Calculated properties

| formula | space group | theory | remark | result | expt. |
|---|---|---|---|---|---|
| Hf3Fe2Si4 | C2/m, #12 | PBEsol+DMFT | - | γ_el 11.673 mJ/(mol K²) | - |
| In3Ag4Ca2 | P-3m1, #164 | r²SCAN | - | energy above the hull (EAH) 72 meV per atom; E_coh per atom 2.82 eV/atom; total density of states (TDOS) at E_F 0.36 per eV per atom; Sommerfeld parameter γ from the bare DOS at E_F 7.74 mJ/(mol K²); D_calc 7.16 g/cm³ | - |
| amorphous Co70B24Fe6 | - | r²SCAN | a learned potential made the glass | lattice vibrational entropy at 300 K 2.95 k_B per atom; energy of zero-point motion 50.6 meV per atom | - |
| silicon dioxide (SiO2) | Ia-3, #206 | a learned potential, harmonic, on a structure that the potential relaxed and DFT didn't | - | ω_upper/ω_lower of the lowest phonon gap (MLIP, 1 if none) 1.08; zero-point vibrational energy (ZPVE) from a machine-learning interatomic potential 106.9 meV per atom; S_vib (298 K, MLIP) 41.1 J/(mol K) | SiO2 (phase not stated): standard entropy 41.5 J/(mol K) (298 K) |
| Sc6P3TeS2 | C2/m, #12 | r²SCAN | - | energy above the hull (EAH) 50 meV per atom; E_coh per atom 5.34 eV/atom; total density of states (TDOS) at E_F 0.38 per eV per atom; Sommerfeld parameter γ from the bare DOS at E_F 10.9 mJ/(mol K²); D_calc 3.92 g/cm³; SOC-corrected formation energy -1.797 eV/atom | - |
| AgAsSeO6 | P312 | r²SCAN | - | S_vib at 50 K 18.0 J/(mol K); S_vib at 100 K 47.7 J/(mol K); S_vib at 200 K 108.9 J/(mol K); S_vib at 298 K 164.7 J/(mol K); S_vib at 600 K 294.3 J/(mol K); S_vib at 1000 K 402.3 J/(mol K) | - |
| Ti5Si2As | I4/mcm, #140 | r²SCAN | - | energy above the hull (EAH) 15 meV per atom; E_coh per atom 5.31 eV/atom; total density of states (TDOS) at E_F 0.85 per eV per atom; Sommerfeld parameter γ from the bare DOS at E_F 16.08 mJ/(mol K²); D_calc 5.00 g/cm³ | - |
| Sn2Ca | R-3m, #166 | r2SCAN+rVV10, harmonic, at constant volume | - | isochoric heat capacity at 298 K from r2SCAN harmonic lattice dynamics 72.3 J/(mol K) | - |
| PdNi3Co4 | P-6m2, #187 | PBEsol+DMFT | - | γ_el 168.88 mJ/(mol K²) | - |
| SrNi2Ge2 | I4/mmm | PBEsol+DMFT | - | γ_el 8.520 mJ/(mol K²) | - |
| Au3CaSb | P2_1/c, #14 | r²SCAN | - | energy above the hull (EAH) 78 meV per atom; E_coh per atom 3.46 eV/atom; total density of states (TDOS) at E_F 0.33 per eV per atom; Sommerfeld parameter γ from the bare DOS at E_F 3.95 mJ/(mol K²); D_calc 11.36 g/cm³; SOC-corrected formation energy -0.473 eV/atom | - |
| AgLa4GeO | Cmcm, #63 | r²SCAN | - | energy above the hull (EAH) 74 meV per atom; E_coh per atom 4.83 eV/atom; total density of states (TDOS) at E_F 0.63 per eV per atom; Sommerfeld parameter γ from the bare DOS at E_F 10.29 mJ/(mol K²); D_calc 6.51 g/cm³ | - |